When LaThCu4 (P6/mmm) is calculated with DFT-r2SCAN, the net magnetic moment is 0.00 μB/formula unit.

We ran r2SCAN+U on Ni5Ge4O13 (C2, No. 5) (remark: the magnetic order is undecided) and found that its net magnetic moment is 2.00 μB/formula unit.

When the silver zinc cobalt sulfide Ag2ZnCoS3 (C2, No. 5) is calculated with r2SCAN+rVV10, the net magnetic moment is 0.00 μB/formula unit.

When Ba2Sr2GeTe2 (Fdd2, No. 43) is calculated with r2SCAN+rVV10, the net magnetic moment is 0.00 μB/formula unit.

We ran HSEsol on the barium strontium calcium oxide Ba2SrCaO4 (P-3m1, No. 164) and found that its net magnetic moment is 0.00 μB/formula unit.

When LaAgOSe (P4/nmm, No. 129) is calculated with r2SCAN+rVV10, the net magnetic moment is 0.00 μB/formula unit.

When the strontium chromium vanadium oxide Sr2CrVO6 (Fm-3m, No. 225) is calculated with DFT-r2SCAN, the net magnetic moment is 0.00 μB/formula unit.

We ran r2SCAN+rVV10 on the platinum selenide PtSe2 (P63mc, No. 186) and found that its net magnetic moment is 0.00 μB/formula unit.

When TiAl (Fd-3m) is calculated with vdW-DF2 (remark: another spin order may be lower), the net magnetic moment is 1.02 μB/formula unit.

We ran r2SCAN+rVV10 on Ba2SrZrW2O5N4 (Cc, No. 9) and found that its net magnetic moment is 0.00 μB/formula unit.

We ran DFT-r2SCAN on La2CdO2Se2 (P42/nmc) and found that its net magnetic moment is 0.00 μB/formula unit.

When VCo (Pm-3m) is calculated with HSEsol, the net magnetic moment is 1.99 μB/formula unit.

When intermetallic LaPrLi2In10 (I4/mmm, No. 139) is calculated with PBEsol+U (remark: doubtful: the run may have ended in a false, metastable or unconverged electronic or spin state; another spin order may be lower), the net magnetic moment is 2.70 μB/formula unit.

We ran r2SCAN+U+rVV10 on the sodium thallium manganese bromide NaTl2MnBr6 (P-1, No. 2) and found that its net magnetic moment is 4.0 μB/formula unit.

We ran r2SCAN+U+rVV10 on MnThI6 (R-3) and found that its net magnetic moment is 0.00 μB/formula unit.

When the lithium niobium oxide LiNb8O10 (I41/amd, No. 141) is calculated with DFT-r2SCAN, the net magnetic moment is 0.00 μB/formula unit.

We ran DFT-HSE06 on CuGePS (Pca21) and found that its net magnetic moment is 0.00 μB/formula unit.

We ran DFT (LDA) on FeNiCl4 (C2/m) (remark: another spin order may be lower) and found that its net magnetic moment is 6.0 μB/formula unit.

When Fe2AsI (P-6m2, No. 187) is calculated with DFT-PBE (remark: another spin order may be lower), the net magnetic moment is 3.85 μB/formula unit.

When C14H10Cl4FeO2S7 (P-1, No. 2) is calculated with HSE06+D3(BJ) (remark: other calculations of this phase find no net moment), the net magnetic moment is 5.00 μB/formula unit.

When intermetallic PdPt2Au (P2/m, No. 10) is calculated with DFT-r2SCAN, the net magnetic moment is 0.00 μB/formula unit.

When PtSeS (F-43m) is calculated with r2SCAN+rVV10, the net magnetic moment is 0.00 μB/formula unit.

When Ga4SnGeTe2 (I-42m, No. 121) is calculated with r2SCAN+rVV10, the net magnetic moment is 0.00 μB/formula unit.

When the scandium vanadium carbide Sc2V2C3 (C2/m, No. 12) is calculated with DFT-r2SCAN, the net magnetic moment is 0.00 μB/formula unit.

We ran r2SCAN+rVV10 on intermetallic Th3Ni (Cmcm, No. 63) and found that its net magnetic moment is 0.00 μB/formula unit.

We ran DFT-r2SCAN on the barium zinc aluminum sulfide BaZnAl2S5 (P21, No. 4) and found that its net magnetic moment is 0.00 μB/formula unit.

When the lanthanum manganese antimonide LaMnSb2 (P4/nmm, No. 129) is calculated with EV93, the net magnetic moment is 0.00 μB/formula unit.

We ran DFT-r2SCAN on intermetallic Ti3Mn2Cu (P4/mmm, No. 123) and found that its net magnetic moment is 1.83 μB/formula unit.

When the lutetium zinc oxide Lu2ZnO4 (Fd-3m, No. 227) is calculated with DFT-r2SCAN, the net magnetic moment is 0.00 μB/formula unit.

When the potassium mercury arsenide K4HgAs2 (R-3m, No. 166) is calculated with DFT-r2SCAN, the net magnetic moment is 0.00 μB/formula unit.

We ran DFT-r2SCAN on the lutetium iron scandium oxide LuFe2ScO6 (P3, No. 143) and found that its net magnetic moment is 0.00 μB/formula unit.

When intermetallic YCoGa (Pnma, No. 62) is calculated with DFT-r2SCAN, the net magnetic moment is 0.00 μB/formula unit.